First-principles data

Task: estimate the r2SCAN+rVV10 result for Nb2NiSe2S4 (space group C2/m).
Answer: isochoric heat capacity (50 K) 40.5 J/(mol K), isochoric heat capacity (100 K) 107.1 J/(mol K), isochoric heat capacity (200 K) 176.4 J/(mol K), isochoric heat capacity (298 K) 199.8 J/(mol K), isochoric heat capacity (600 K) 217.8 J/(mol K) and isochoric heat capacity (1000 K) 222.3 J/(mol K)

Task: estimate the r²SCAN result for CuPdTeO6 (space group C2/c).
Answer: isochoric heat capacity (50 K) 20.7 J/(mol K), isochoric heat capacity (100 K) 59.4 J/(mol K), isochoric heat capacity (200 K) 124.2 J/(mol K), isochoric heat capacity (298 K) 163.8 J/(mol K), isochoric heat capacity (600 K) 205.2 J/(mol K) and isochoric heat capacity (1000 K) 216.9 J/(mol K)

Q: What does r²SCAN give for Sr(SCN)2 (space group C2/c)?
A: The isochoric heat capacity (50 K) is 42.7 J/(mol K), the isochoric heat capacity (100 K) is 80.5 J/(mol K), the isochoric heat capacity (200 K) is 113.4 J/(mol K), the isochoric heat capacity (298 K) is 130.2 J/(mol K), the isochoric heat capacity (600 K) is 151.9 J/(mol K) and the isochoric heat capacity (1000 K) is 162.4 J/(mol K).

Task: estimate the r2SCAN+U result for CaNi2O4 (space group P2/c).
Answer: isochoric heat capacity (50 K) 11.2 J/(mol K), isochoric heat capacity (100 K) 42.7 J/(mol K), isochoric heat capacity (200 K) 100.1 J/(mol K), isochoric heat capacity (298 K) 131.6 J/(mol K), isochoric heat capacity (600 K) 161.7 J/(mol K) and isochoric heat capacity (1000 K) 170.1 J/(mol K)

Task: estimate the r²SCAN result for Rb2PdF4 (space group P4/mmm).
Answer: isochoric heat capacity (50 K) 60.9 J/(mol K), isochoric heat capacity (100 K) 103.6 J/(mol K), isochoric heat capacity (200 K) 141.4 J/(mol K), isochoric heat capacity (298 K) 156.1 J/(mol K), isochoric heat capacity (600 K) 169.4 J/(mol K) and isochoric heat capacity (1000 K) 172.9 J/(mol K)

Q: What does r²SCAN give for SrSF (space group Cmce)?
A: The isochoric heat capacity (50 K) is 16.8 J/(mol K), the isochoric heat capacity (100 K) is 42.3 J/(mol K), the isochoric heat capacity (200 K) is 62.4 J/(mol K), the isochoric heat capacity (298 K) is 68.7 J/(mol K), the isochoric heat capacity (600 K) is 73.2 J/(mol K) and the isochoric heat capacity (1000 K) is 74.1 J/(mol K).

Task: estimate the r²SCAN result for SrGa2O4 (space group P21/c).
Answer: isochoric heat capacity (50 K) 28.0 J/(mol K), isochoric heat capacity (100 K) 64.4 J/(mol K), isochoric heat capacity (200 K) 109.2 J/(mol K), isochoric heat capacity (298 K) 134.4 J/(mol K), isochoric heat capacity (600 K) 161.7 J/(mol K) and isochoric heat capacity (1000 K) 169.4 J/(mol K)

Task: estimate the r2SCAN+rVV10 result for CuSn2As3 (space group Cc).
Answer: isochoric heat capacity (50 K) 52.2 J/(mol K), isochoric heat capacity (100 K) 100.2 J/(mol K), isochoric heat capacity (200 K) 133.2 J/(mol K), isochoric heat capacity (298 K) 141.6 J/(mol K), isochoric heat capacity (600 K) 147.6 J/(mol K) and isochoric heat capacity (1000 K) 148.8 J/(mol K)

Q: What does r²SCAN give for K3NpO4(OH)2·2H2O (space group P21/c)?
A: The isochoric heat capacity (50 K) is 70 J/(mol K), the isochoric heat capacity (100 K) is 153 J/(mol K), the isochoric heat capacity (200 K) is 236 J/(mol K), the isochoric heat capacity (298 K) is 283 J/(mol K), the isochoric heat capacity (600 K) is 353 J/(mol K) and the isochoric heat capacity (1000 K) is 389 J/(mol K).

Task: estimate the r²SCAN result for GeNb2O6 (space group Cc).
Answer: isochoric heat capacity (50 K) 23.4 J/(mol K), isochoric heat capacity (100 K) 71.1 J/(mol K), isochoric heat capacity (200 K) 138.6 J/(mol K), isochoric heat capacity (298 K) 172.8 J/(mol K), isochoric heat capacity (600 K) 207.9 J/(mol K) and isochoric heat capacity (1000 K) 217.8 J/(mol K)

Q: What does r²SCAN give for scheelite-type AgTcO4?
A: The isochoric heat capacity (50 K) is 38.4 J/(mol K), the isochoric heat capacity (100 K) is 67.8 J/(mol K), the isochoric heat capacity (200 K) is 99.0 J/(mol K), the isochoric heat capacity (298 K) is 115.2 J/(mol K), the isochoric heat capacity (600 K) is 136.8 J/(mol K) and the isochoric heat capacity (1000 K) is 144.6 J/(mol K).

Task: estimate the r2SCAN+rVV10 result for Ba6TeS5 (space group C2/m).
Answer: isochoric heat capacity (50 K) 132 J/(mol K), isochoric heat capacity (100 K) 229 J/(mol K), isochoric heat capacity (200 K) 278 J/(mol K), isochoric heat capacity (298 K) 289 J/(mol K), isochoric heat capacity (600 K) 296 J/(mol K) and isochoric heat capacity (1000 K) 299 J/(mol K)

Q: What does r²SCAN give for CuInCr4Se8 (space group F-43m)?
A: The isochoric heat capacity (50 K) is 94 J/(mol K), the isochoric heat capacity (100 K) is 214 J/(mol K), the isochoric heat capacity (200 K) is 304 J/(mol K), the isochoric heat capacity (298 K) is 328 J/(mol K), the isochoric heat capacity (600 K) is 343 J/(mol K) and the isochoric heat capacity (1000 K) is 347 J/(mol K).

Q: What does r²SCAN give for Ba3Hf2ZrO9 (space group P-3m1)?
A: The isochoric heat capacity (50 K) is 75 J/(mol K), the isochoric heat capacity (100 K) is 168 J/(mol K), the isochoric heat capacity (200 K) is 267 J/(mol K), the isochoric heat capacity (298 K) is 312 J/(mol K), the isochoric heat capacity (600 K) is 356 J/(mol K) and the isochoric heat capacity (1000 K) is 368 J/(mol K).

Task: estimate the r²SCAN result for Ce2N2Se (space group P-3m1).
Answer: isochoric heat capacity (50 K) 26.0 J/(mol K), isochoric heat capacity (100 K) 61.5 J/(mol K), isochoric heat capacity (200 K) 95.0 J/(mol K), isochoric heat capacity (298 K) 108.5 J/(mol K), isochoric heat capacity (600 K) 120.0 J/(mol K) and isochoric heat capacity (1000 K) 123.0 J/(mol K)

Task: estimate the r²SCAN result for Ca2(O2)F2 (space group C2/m).
Answer: isochoric heat capacity (50 K) 12.0 J/(mol K), isochoric heat capacity (100 K) 52.8 J/(mol K), isochoric heat capacity (200 K) 105.0 J/(mol K), isochoric heat capacity (298 K) 124.8 J/(mol K), isochoric heat capacity (600 K) 142.2 J/(mol K) and isochoric heat capacity (1000 K) 147.0 J/(mol K)

Q: What does r2SCAN+U give for LiV(PO4)F (space group P-1)?
A: The isochoric heat capacity (50 K) is 13.6 J/(mol K), the isochoric heat capacity (100 K) is 48.8 J/(mol K), the isochoric heat capacity (200 K) is 104.8 J/(mol K), the isochoric heat capacity (298 K) is 136.0 J/(mol K), the isochoric heat capacity (600 K) is 176.0 J/(mol K) and the isochoric heat capacity (1000 K) is 190.4 J/(mol K).

Task: estimate the r2SCAN+rVV10 result for Nb4SiTe4 (space group Pbam).
Answer: isochoric heat capacity (50 K) 65.7 J/(mol K), isochoric heat capacity (100 K) 137.7 J/(mol K), isochoric heat capacity (200 K) 190.8 J/(mol K), isochoric heat capacity (298 K) 207.0 J/(mol K), isochoric heat capacity (600 K) 219.6 J/(mol K) and isochoric heat capacity (1000 K) 223.2 J/(mol K)

Task: estimate the r²SCAN result for C38-type MnAlGe.
Answer: isochoric heat capacity (50 K) 11.1 J/(mol K), isochoric heat capacity (100 K) 36.9 J/(mol K), isochoric heat capacity (200 K) 60.6 J/(mol K), isochoric heat capacity (298 K) 67.8 J/(mol K), isochoric heat capacity (600 K) 72.9 J/(mol K) and isochoric heat capacity (1000 K) 74.1 J/(mol K)

Q: What does r²SCAN give for BaNd2CuO5 (space group P4/mbm)?
A: The isochoric heat capacity (50 K) is 41.4 J/(mol K), the isochoric heat capacity (100 K) is 99.9 J/(mol K), the isochoric heat capacity (200 K) is 163.8 J/(mol K), the isochoric heat capacity (298 K) is 190.8 J/(mol K), the isochoric heat capacity (600 K) is 214.2 J/(mol K) and the isochoric heat capacity (1000 K) is 220.5 J/(mol K).

Q: What does r²SCAN give for MnScInS4 (space group Imma)?
A: The isochoric heat capacity (50 K) is 41.3 J/(mol K), the isochoric heat capacity (100 K) is 95.2 J/(mol K), the isochoric heat capacity (200 K) is 144.9 J/(mol K), the isochoric heat capacity (298 K) is 159.6 J/(mol K), the isochoric heat capacity (600 K) is 170.8 J/(mol K) and the isochoric heat capacity (1000 K) is 172.9 J/(mol K).

Task: estimate the r²SCAN result for Heusler Rh2MnGe (space group Fm-3m).
Answer: isochoric heat capacity (50 K) 22.8 J/(mol K), isochoric heat capacity (100 K) 60.8 J/(mol K), isochoric heat capacity (200 K) 86.8 J/(mol K), isochoric heat capacity (298 K) 93.6 J/(mol K), isochoric heat capacity (600 K) 98.0 J/(mol K) and isochoric heat capacity (1000 K) 99.2 J/(mol K)

Task: estimate the r2SCAN+U result for YMnO3 (space group P63cm).
Answer: isochoric heat capacity (50 K) 10.5 J/(mol K), isochoric heat capacity (100 K) 36.0 J/(mol K), isochoric heat capacity (200 K) 76.5 J/(mol K), isochoric heat capacity (298 K) 97.0 J/(mol K), isochoric heat capacity (600 K) 116.5 J/(mol K) and isochoric heat capacity (1000 K) 121.5 J/(mol K)

Task: estimate the r2SCAN+rVV10 result for (H3O)BF4 (space group P-1).
Answer: isochoric heat capacity (50 K) 27.9 J/(mol K), isochoric heat capacity (100 K) 55.8 J/(mol K), isochoric heat capacity (200 K) 93.6 J/(mol K), isochoric heat capacity (298 K) 120.6 J/(mol K), isochoric heat capacity (600 K) 164.7 J/(mol K) and isochoric heat capacity (1000 K) 189.0 J/(mol K)